Simulation summary

CoCr₂Ti₃P₆O₂₄ (P1); r2SCAN+U shifted to the HSE06 gap; index of refraction at 589 nm along a principal axis tilted 47° from b 1.70; refractive index (589 nm, 30° from c) 1.85; index of refraction at 589 nm along a principal axis tilted 55° from b 1.95
CuNbO3 (P21/c); r2SCAN shifted to the HSE06 gap; refractive index n for 589 nm light polarised almost normal to the a–b plane 3.11; RI at 589 nm (vibration direction 10° from a) 3.37; refractive index nb at 589 nm 3.40
BeAgCsF₄ (P2₁/m); r2SCAN shifted to the HSE06 gap; refractive index (589 nm, 8° from c) 1.53; refractive index nb at 589 nm 1.54; refractive index nearly perpendicular to (100) at a wavelength of 589 nm 1.54
LiGaF4 (Cmmm); r2SCAN shifted to the HSE06 gap; RI at 589 nm (along a) 1.45; refractive index nb at 589 nm 1.43; n (E ∥ c, λ = 589 nm) 1.46
BaNd2CoO5 (Immm); r2SCAN+U shifted to the HSE06 gap; RI at 589 nm (along a) 2.12; refractive index nb at 589 nm 2.09; n (E ∥ c, λ = 589 nm) 2.12
UCs₂SBr₅ (I4mm); r2SCAN+U shifted to the HSE06 gap; ordinary index no at 589 nm (E ⊥ c) 1.91; n (E ∥ c, λ = 589 nm) 2.05
TiAgLiF₆ (P-31c); r2SCAN shifted to the HSE06 gap; ordinary index no at 589 nm (E ⊥ c) 1.64; n (E ∥ c, λ = 589 nm) 1.66
Ge₃F₈ (P2₁/c); r2SCAN+rVV10 shifted to the HSE06 gap; RI at 589 nm (vibration direction 13° from a) 1.66; refractive index nb at 589 nm 1.68; refractive index (589 nm, 35° from c) 1.70
PdCdRbF₆ (Imma); r2SCAN shifted to the HSE06 gap; RI at 589 nm (along a) 1.66; refractive index nb at 589 nm 1.77; n (E ∥ c, λ = 589 nm) 1.68
Cs5As2Br2 (Cmce); r2SCAN+rVV10 shifted to the HSE06 gap; RI at 589 nm (along a) 2.19; refractive index nb at 589 nm 2.19; n (E ∥ c, λ = 589 nm) 2.20
Cu₃Mg (Pmmn); DFT (r2SCAN) (remark: doubtful); refractive index at 589 nm 0.936
NpAcYO₆ (P-31c); r2SCAN shifted to the HSE06 gap; ordinary index no at 589 nm (E ⊥ c) 2.05; n (E ∥ c, λ = 589 nm) 1.93
Ba3Mo2O9 (R-3c); r2SCAN shifted to the HSE06 gap; ordinary index no at 589 nm (E ⊥ c) 2.22; n (E ∥ c, λ = 589 nm) 2.09
C₈H₇N₃O₂ (P-1); r2SCAN+rVV10 shifted to the HSE06 gap; index of refraction at 589 nm along a principal axis tilted 33° from b 1.50; RI at 589 nm (vibration direction 36° from a) 1.87; refractive index (589 nm, 40° from c) 2.19
UCa₂Rb₂S₆ (C2/m); r2SCAN+rVV10 shifted to the HSE06 gap; refractive index n for 589 nm light polarised almost normal to the a–b plane 2.18; RI at 589 nm (vibration direction 4° from a) 2.31; refractive index nb at 589 nm 2.34
CaPaCl6 (C2/m); r2SCAN+rVV10 shifted to the HSE06 gap; refractive index nb at 589 nm 1.70; refractive index (589 nm, 35° from c) 1.73; RI at 589 nm (vibration direction 50° from a) 1.75
EuFrPS₄ (P2₁/m); r2SCAN+rVV10 shifted to the HSE06 gap; refractive index (589 nm, 40° from c) 2.15; RI at 589 nm (vibration direction 18° from a) 2.24; refractive index nb at 589 nm 2.28
Ta₆YCl₁₈ (R-3); r2SCAN+rVV10 shifted to the HSE06 gap; ordinary index no at 589 nm (E ⊥ c) 1.69; n (E ∥ c, λ = 589 nm) 1.78
C₂₂H₃₄O₄ (P-1); r2SCAN+rVV10 shifted to the HSE06 gap; index of refraction at 589 nm along a principal axis tilted 45° from b 1.61; RI at 589 nm (vibration direction 32° from a) 1.63; refractive index (589 nm, 40° from c) 1.71
Ag₃NSeO₃ (R3c); r2SCAN shifted to the HSE06 gap; ordinary index no at 589 nm (E ⊥ c) 2.35; n (E ∥ c, λ = 589 nm) 2.32
C₁₂H₉Cl₂N₅OZn₂ (C2/c); r2SCAN+rVV10 shifted to the HSE06 gap; RI at 589 nm (vibration direction 29° from a) 1.72; refractive index nb at 589 nm 1.80; refractive index (589 nm, 15° from c) 2.00
Lu₂CI₂ (P-3m1); r2SCAN shifted to the HSE06 gap + spin-orbit coupling; ordinary index no at 589 nm (E ⊥ c) 3.11; n (E ∥ c, λ = 589 nm) 2.93
BaF3 (R-3m); r2SCAN shifted to the HSE06 gap; ordinary index no at 589 nm (E ⊥ c) 1.55; n (E ∥ c, λ = 589 nm) 3.20
URbCl₄ (C2/c); r2SCAN+U shifted to the HSE06 gap; n (E ∥ c, λ = 589 nm) 0.82; RI (589 nm, ⊥ bc plane) 1.79; refractive index nb at 589 nm 1.81